[GAM] CdSnAs2 (cadmium tin arsenide) [Ama2]: density of states N(E) averaged over approximately E_F ± 0.4 eV = 0.177 states/eV per atom
[HISS] Ti2HfIn intermetallic [Cmmm]: density of states N(E) averaged over approximately E_F ± 0.4 eV = 0.686 states/eV per atom
[HSE06] ordered Ge2.5Si2.5C [P1], neutral Li_i center, 48-atom cell: density of states N(E) averaged over approximately E_F ± 0.4 eV = 0.083 states/eV per atom
[r2SCAN] MgZrPdIn intermetallic [F-43m]: density of states N(E) averaged over approximately E_F ± 0.4 eV = 0.386 states/eV per atom
[revTPSS] ZnInPO [Pmc21]: density of states N(E) averaged over approximately E_F ± 0.4 eV = 0.094 states/eV per atom
[PBEsol] Hf2Ge (hafnium germanide) [I4/mcm], Sc_Hf center, 1 in 16: density of states N(E) averaged over approximately E_F ± 0.4 eV = 0.525 states/eV per atom
[PBEsol] CuInSn intermetallic [Fmm2]: density of states N(E) averaged over approximately E_F ± 0.4 eV = 0.349 states/eV per atom, configurational energy (P42/mmc ordering taken as zero) = 2.276 meV/atom
[r2SCAN] AuSnAs (gold tin arsenide) [P3m1], Al_Sn center, 1 in 9: density of states N(E) averaged over approximately E_F ± 0.4 eV = 0.440 states/eV per atom
[r2SCAN] W5CrN6 (tungsten chromium nitride) [P3m1], neutral V_W center (site 5 of 5), 48-atom cell: density of states N(E) averaged over approximately E_F ± 0.4 eV = 0.508 states/eV per atom, spin polarization near the Fermi level = 5.05 %, highest spin magnetic moment among all atomic sites = 1.802 Bohr magnetons
[r2SCAN] Pt5Cu7 intermetallic [Cm], +1.5% biaxial strain in the (001) plane: density of states N(E) averaged over approximately E_F ± 0.4 eV = 0.598 states/eV per atom, E_strain = 2.461 meV/atom, ⟨σ_∥⟩ (tension positive) = 1.967 GPa
[HSE06] InSn2Sb3 (indium tin antimonide) [I4/mmm], Se_Sb center (next to 1 In and 5 Sn), 1 in 15 (remark: doubtful): density of states N(E) averaged over approximately E_F ± 0.4 eV = 0.413 states/eV per atom
[r2SCAN] MgRhPdGa [F-43m], neutral Pd vacancy, 32-atom cell: density of states N(E) averaged over approximately E_F ± 0.4 eV = 0.344 states/eV per atom
[HSE06] NbWRuCo5 intermetallic [Pmm2], neutral V_Nb center, 32-atom cell: density of states N(E) averaged over approximately E_F ± 0.4 eV = 0.430 states/eV per atom
[HSE06] Pt2CuAl intermetallic [Pmmm], neutral V_Al center, 32-atom cell: density of states N(E) averaged over approximately E_F ± 0.4 eV = 0.236 states/eV per atom
[vdW-DF-cx] Ti8N4O [P-4m2], neutral V_Ti center (next to 1 N and 2 O), 26-atom cell: density of states N(E) averaged over approximately E_F ± 0.4 eV = 0.603 states/eV per atom
[r2SCAN+SOC] Sc2Ir3Rh3B4 (scandium iridium rhodium boride) [P2/m], Pd_Rh center (site 1 of 3), 1 in 6: density of states N(E) averaged over approximately E_F ± 0.4 eV = 0.361 states/eV per atom
[rVV10] 3R-NbSe2 [R3m]: density of states N(E) averaged over approximately E_F ± 0.4 eV = 0.759 states/eV per atom
[r2SCAN] Zr2InN [P63/mmc], Na substituting for Zr, 1 in 16: density of states N(E) averaged over approximately E_F ± 0.4 eV = 0.349 states/eV per atom
[WC] CaMnO2 [P4/mmm], spins up-up-down-down: density of states N(E) averaged over approximately E_F ± 0.4 eV = 0.234 states/eV per atom, highest spin magnetic moment among all atomic sites = 2.692 Bohr magnetons, energy relative to the ferromagnetically initialized state = -32.77 meV per Mn atom
[PBEsol] Pd8Si2P [P-1], neutral C_i center, 33-atom cell: density of states N(E) averaged over approximately E_F ± 0.4 eV = 0.307 states/eV per atom
[PBEsol] ordered Ag3In0.25Al0.75 [P4/mmm], neutral V_Ag center (site 4 of 5), 32-atom cell: density of states N(E) averaged over approximately E_F ± 0.4 eV = 0.326 states/eV per atom
[r2SCAN] MnAl6 intermetallic [Cmcm], As_Mn center, 1 in 4: density of states N(E) averaged over approximately E_F ± 0.4 eV = 0.383 states/eV per atom
[HSE12s] YbRu2Ge2 (ytterbium ruthenium germanide) [I4/mmm]: density of states N(E) averaged over approximately E_F ± 0.4 eV = 0.351 states/eV per atom
[v2-sregTM] NiAs-type aluminium arsenide [P63/mmc], Bi-for-Al substitution, 6.25% Bi doping: density of states N(E) averaged over approximately E_F ± 0.4 eV = 0.221 states/eV per atom
[PBEsol] WV2O6 (tungsten vanadium oxide) [P4_2/mnm], Mn_W center, 1 in 4 (remark: doubtful: the cell isn't fully relaxed): density of states N(E) averaged over approximately E_F ± 0.4 eV = 0.556 states/eV per atom, spin polarization near the Fermi level = 45.64 %, total spin moment per cell = 15.68 Bohr magnetons, highest spin magnetic moment among all atomic sites = 3.136 Bohr magnetons
[r2SCAN] Mn3PtN [P-4m2]: density of states N(E) averaged over approximately E_F ± 0.4 eV = 0.422 states/eV per atom, highest spin magnetic moment among all atomic sites = 3.462 Bohr magnetons
[PBEsol] Sc2Hf2Co3 [R-3m]: density of states N(E) averaged over approximately E_F ± 0.4 eV = 0.650 states/eV per atom
[r2SCAN] HfWMo2Si8 (hafnium tungsten molybdenum silicide) [Cmmm], neutral V_Si center (next to 2 Hf, 1 Mo, 9 Si and 2 W), 24-atom cell (remark: doubtful: a label or description may not fit the structure that was computed): density of states N(E) averaged over approximately E_F ± 0.4 eV = 0.347 states/eV per atom
[LAK] NbB12 (niobium boride) [Fm-3m]: density of states N(E) averaged over approximately E_F ± 0.4 eV = 0.141 states/eV per atom
[PBEsol] HfRh2Ga [I4/mmm], Ni substituting for Rh, 1 in 16: density of states N(E) averaged over approximately E_F ± 0.4 eV = 0.333 states/eV per atom
[OFR2] HfNb2C2 (hafnium niobium carbide) [C2/m]: density of states N(E) averaged over approximately E_F ± 0.4 eV = 0.336 states/eV per atom
[PBEsol] Zr5Ga3 intermetallic [P6_3/mcm], Al_Ga center, 16.7% Al: density of states N(E) averaged over approximately E_F ± 0.4 eV = 0.973 states/eV per atom